{"formula": "V₂SnSrO₈", "sg": "P3̄m1", "case": "-4.5% biaxial strain in the (11-20) plane", "xc": "HSE06+BSE", "exciton binding energy (lowest direct state) [eV]": 1.713, "energy of the lowest optically active exciton [eV]": 3.806, "n(589 nm) with excitonic effects": 1.978}
{"formula": "La₈GeP₅", "sg": "I4̄", "xc": "r2SCAN+rVV10", "C16 [GPa]": 0.8}
{"formula": "Li4BaZn", "sg": "Pmma", "case": "no spin", "xc": "DFT (r2SCAN)", "volume [Å^3/atom]": 25.9}
{"formula": "Al₂Pd₈Fe", "sg": "C2/m", "xc": "DFT (r2SCAN)", "shear modulus μ [GPa]": 49.1, "Young's modulus (Y) [GPa]": 134, "negative ratio of transverse to axial strain": 0.37, "theoretical density [g/cm3]": 10, "bulk modulus [GPa]": 172, "AU": 1.9}
{"formula": "Pd₁₀Mn(001) surface", "sg": "C2/m", "case": "5.9 Å film", "xc": "DFT (r2SCAN)", "remark": "doubtful", "electron work function [eV]": 4.81}
{"formula": "La₂₁Fe₈C₁₂Bi₇", "sg": "Fm3̄m", "xc": "DFT (r2SCAN)", "calculated fundamental gap including spin–orbit effects [eV]": 0.00}
{"formula": "Sr3Ta2O8", "sg": "C2/c", "xc": "DFT (r2SCAN)", "band center of the strongest IR absorption [cm^-1]": 286, "IIR of the strongest band [km/mol]": 1287, "sum of IR intensities [km/mol]": 9470, "highest polar longitudinal optical phonon frequency [cm^-1]": 778}
{"formula": "NbHf₃CN₃", "sg": "Pm3̄m", "xc": "DFT (r2SCAN)", "softest optical mode frequency at q = 0 (negative if unstable) [cm^-1]": 143.1}
{"formula": "2H-SiC", "sg": "P63mc", "case": "Ti on Si's site", "xc": "hybrid DFT (HSE06)", "zero-phonon energy for hole capture at a centre of charge -1 [eV]": 2.86, "relaxation energy E_rel (hole capture, initial charge -1) [eV]": 0.36, "mean phonon energy of the q → q + 1 hole-capture transition with q = -1 [meV]": 92, "lower bound to the Huang-Rhys S factor for hole capture at a centre in charge state -1": 3.9, "classical energy barrier for hole capture by multiphonon emission at charge -1 [eV]": 4.34, "free-to-bound emission peak (radiative hole capture, initial q = -1) [eV]": 2.50}
{"formula": "Nb₂MnS₆", "sg": "C2/m", "xc": "hybrid DFT (HSE06)", "calculated 1L band gap [eV]": 0.19}
{"formula": "IrMgB", "sg": "P6₂22", "xc": "DFT (r2SCAN)", "CIELAB lightness L*": 74, "CIELAB a*": 1, "CIE 1976 b* coordinate": 0.00, "CIELAB chroma": 1}
{"formula": "2-MnP4", "sg": "P-1", "case": "S on P's site, site 2i at 0.24 0.83 0.12", "xc": "r2SCAN with HSE06 band edges", "number of unpaired electrons in the +1 charge state": 0.00, "number of unpaired electrons in the 0 charge state": 1}
{"formula": "Ag₄PtPd", "sg": "Pmmm", "xc": "DFT (r2SCAN)", "real dielectric function ε1(633 nm)": -7.3, "optical dielectric constant (imaginary part, 633 nm)": 16}
{"formula": "MoNbC", "sg": "Fdd2", "xc": "DFT (r2SCAN)", "net magnetic moment μ [μB per atom]": 0.00}
{"formula": "CdMg₂S₃", "sg": "Fdd2", "case": "Ni atom occupying a Mg lattice site, site 8a at 0 0 0, in the growth that favours it most", "xc": "r2SCAN with HSE06 band edges", "remark": "further charges may be stable", "defect formation energy at mid-gap [eV]": 0.56}
{"formula": "U₂ClF₆", "sg": "C2/m", "xc": "r2SCAN+U", "nearest-neighbour bond length d(U–F) [angstrom]": 2.31, "nearest-neighbour bond length d(U–Cl) [angstrom]": 2.74}
{"formula": "PbFCl-type SrClF", "case": "p-type conduction", "xc": "HSE06 + spin-orbit coupling", "thermopower S with 1e+18 carriers/cm³ at 600 K [uV/K]": 824, "thermopower S with 1e+19 carriers/cm³ at 600 K [uV/K]": 625, "thermopower S with 1e+20 carriers/cm³ at 600 K [uV/K]": 428, "thermopower S with 1e+21 carriers/cm³ at 600 K [uV/K]": 240}
{"formula": "InGeTe₃ (2L)", "xc": "r2SCAN+rVV10", "remark": "this method failed a lab check: work of separation", "work of adhesion (Wad) [J m⁻²]": 0.262}
{"formula": "AlPtPdNb", "sg": "P4mm", "xc": "DFT (r2SCAN)", "σ_abs/V for a small spherical nanoparticle in water at λ = 400–700 nm [μm²/μm³]": 17, "σ_abs/V for a small spherical nanoparticle in water at λ = 700–1350 nm [μm²/μm³]": 5.5}
{"formula": "Sc₂CaS₄", "sg": "Pnma", "case": "free carriers (electrons)", "xc": "r2SCAN + spin-orbit coupling", "maximum PF/τ at room temperature [×10¹⁰ W/(m K² s)]": 4.5, "maximum PF/τ at 600 K [×10¹⁰ W/(m K² s)]": 15, "maximum PF/τ at 900 K [×10¹⁰ W/(m K² s)]": 28}
{"formula": "LiSb₃O₈", "sg": "P2₁/c", "xc": "DFT (r2SCAN)", "conduction-band effective mass along the [101̄] axis [m_0]": 0.32, "effective mass of conduction electrons along a direction inclined 29° to the reciprocal lattice vector a* [m_0]": 0.36, "electron effective mass along b [m_0]": 0.40}
{"formula": "La2ZnPtO6", "sg": "R-3", "case": "(11-20) surface, 5.7 Å film", "xc": "hybrid DFT (HSE06)", "γ_surf [J m⁻²]": 1.22}
{"formula": "Sr2Sn2N", "sg": "P21/m", "xc": "r2SCAN+rVV10", "electronic density of states N(EF) with SO coupling [per eV per atom]": 0.30}
{"formula": "InPt₅Sb", "sg": "P4/mmm", "xc": "hybrid DFT (HSE06)", "calculated band gap [eV]": 0.00}
{"formula": "Nb₆LiCl₁₉", "sg": "Pmma", "case": "S atom occupying a Cl lattice site, site 4j at 0.15 0.5 0.93, in the growth that favours it most", "xc": "r2SCAN+rVV10 with HSE06 band edges", "formation energy (charge +1, Fermi level at VBM) [eV]": 0.24, "formation energy (charge 0, Fermi level at VBM) [eV]": 0.43, "formation energy (charge -1, Fermi level at VBM) [eV]": 1.50}
{"formula": "SnGeSi", "sg": "C2/m", "xc": "hybrid DFT (HSE06)", "softest optical mode frequency at q = 0 (negative if unstable) [cm^-1]": 61.80}
{"formula": "ZnBeMn₆Nb₄(0001) surface", "sg": "P3̄m1", "xc": "DFT (r2SCAN)", "electron work function [eV]": 3.83}
{"formula": "MgGaFe₆", "sg": "P4/mmm", "xc": "DFT (PBEsol)", "bulk modulus B [GPa]": 150}
{"formula": "GaSrGeH", "sg": "P3m1", "xc": "r2SCAN + spin-orbit coupling", "remark": "The undoped crystal's own electrons and holes change the coefficient by 10 μV/K or more up to 10¹⁸ per cm³ at 900 K, and the second set's often at heavier doping and lower temperature too. Those values hang on the gap, and on giving electrons and holes the same relaxation time. r2SCAN usually makes a gap too narrow. HSE06 gives these bands a gap of 0.97 eV", "thermopower S (undoped, a direction, 600 K) [uV/K]": -229, "thermopower S (undoped, a direction, 900 K) [uV/K]": -186, "intrinsic Seebeck coefficient along the c axis at 600 K [uV/K]": -78, "intrinsic Seebeck coefficient along the c axis at 900 K [uV/K]": -97}
{"formula": "Ir₆RuHf", "sg": "P4/mmm", "xc": "DFT (r2SCAN)", "volume [Å^3/atom]": 14.7}
{"formula": "ordered Ba₀.₈Ca₀.₂Se", "sg": "R3̄m", "xc": "DFT (r2SCAN)", "softest optical mode frequency at q = 0 (negative if unstable) [cm^-1]": 41.06, "mean high-frequency relative permittivity": 4.867, "n_avg (long-wavelength limit, mean over directions)": 2.206, "extraordinary minus ordinary refractive index": 0.008}
{"formula": "RbAl(SeO4)2", "sg": "P-3", "xc": "DFT (r2SCAN)", "E_above_hull [meV atom⁻¹]": 0.0, "cohesive energy Ec [eV per atom]": 4.18, "theoretical density [g/cm3]": 3.70}